DFT results

According to r2SCAN+rVV10, monoclinic Mn2TeS6 (C2/m, #12) (absolute temperature 300 K) has a median free path (heat carriers) of 55 nm, a median speed (heat carriers) of 3.2 km/s and a median lifetime (heat carriers) of 16 ps.

At the PET-OMat-S (machine-learned potential) level, trigonal In2AlAsSb2 (P3m1, #156) (under biaxial strain of +1% in the (0001) plane) shows a lowest optical phonon at the zone centre (negative if imaginary) of 23.14 cm⁻¹.

At the r2SCAN level, orthorhombic Fe-Ni-Al compound Fe4NiAl5 (Pmmm, #47) shows a nearest neighbours (Ni–Al) of 2.48 Å and a nearest neighbours (Fe–Al) of 2.54 Å.

At the HSE06 level, rhombohedral Cd7S2Se2Te3 (R3m, #160) shows a calculated smallest direct gap of 0.834 eV and a hole mass (harmonic mean over directions) of 0.320 m_e.